Simulation summary

r2SCAN gives tetragonal ZnLi6O4 (P4_2/nmc, tetragonal) (at a temperature of 300 K) a single-grain lattice thermal conductivity κ_l (a axis, 100 nm grain) of 4.2 W m⁻¹ K⁻¹, a grain-interior phonon thermal conductivity parallel to b at 100 nm grain size of 4.2 W m⁻¹ K⁻¹ and a lattice thermal conductivity along the c axis within a single 100 nm grain of 4.6 W m⁻¹ K⁻¹.
r2SCAN predicts that delafossite CuRhO2 (R-3m) (at 600 K) has a single-grain lattice thermal conductivity κ_l (a axis, 100 nm grain) of 19 W m⁻¹ K⁻¹, a grain-interior phonon thermal conductivity parallel to b at 100 nm grain size of 19 W m⁻¹ K⁻¹ and a lattice thermal conductivity along the c axis within a single 100 nm grain of 18 W m⁻¹ K⁻¹.
r2SCAN+rVV10 predicts that LuSBr (Pmmn) (at 300 K) has a single-grain lattice thermal conductivity κ_l (a axis, 100 nm grain) of 4.8 W m⁻¹ K⁻¹, a grain-interior phonon thermal conductivity parallel to b at 100 nm grain size of 4.1 W m⁻¹ K⁻¹ and a lattice thermal conductivity along the c axis within a single 100 nm grain of 0.50 W m⁻¹ K⁻¹.
r2SCAN predicts that orthorhombic calcium scandate (CaSc2O4) (Cmcm, orthorhombic) (at a temperature of 300 K) has a single-grain lattice thermal conductivity κ_l (a axis, 100 nm grain) of 11 W m⁻¹ K⁻¹, a grain-interior phonon thermal conductivity parallel to b at 100 nm grain size of 6.6 W m⁻¹ K⁻¹ and a lattice thermal conductivity along the c axis within a single 100 nm grain of 5.3 W m⁻¹ K⁻¹.
r2SCAN predicts that orthorhombic LiGe2N3 (Cmc2_1, orthorhombic) (at a temperature of 300 K) has a single-grain lattice thermal conductivity κ_l (a axis, 100 nm grain) of 16 W m⁻¹ K⁻¹, a grain-interior phonon thermal conductivity parallel to b at 100 nm grain size of 19 W m⁻¹ K⁻¹ and a lattice thermal conductivity along the c axis within a single 100 nm grain of 24 W m⁻¹ K⁻¹.
r2SCAN+rVV10 predicts that monoclinic ordered ZrTe0.5S1.5 (C2/m, monoclinic) (at a temperature of 300 K) has a single-grain lattice thermal conductivity κ_l (a axis, 100 nm grain) of 1.2 W m⁻¹ K⁻¹, a grain-interior phonon thermal conductivity parallel to b at 100 nm grain size of 5.7 W m⁻¹ K⁻¹ and a lattice thermal conductivity along the c axis within a single 100 nm grain of 3.2 W m⁻¹ K⁻¹.
r2SCAN gives BaZrTeO6 (P-31c) (at 600 K) a single-grain lattice thermal conductivity κ_l (a axis, 100 nm grain) of 2.1 W m⁻¹ K⁻¹, a grain-interior phonon thermal conductivity parallel to b at 100 nm grain size of 2.1 W m⁻¹ K⁻¹ and a lattice thermal conductivity along the c axis within a single 100 nm grain of 1.2 W m⁻¹ K⁻¹.
r2SCAN+rVV10 gives triclinic tellurium dioxide (TeO2) (P-1, triclinic) (at a temperature of 300 K) a single-grain lattice thermal conductivity κ_l (a axis, 100 nm grain) of 1.4 W m⁻¹ K⁻¹, a grain-interior phonon thermal conductivity parallel to b at 100 nm grain size of 2.4 W m⁻¹ K⁻¹ and a lattice thermal conductivity along the c axis within a single 100 nm grain of 2.1 W m⁻¹ K⁻¹.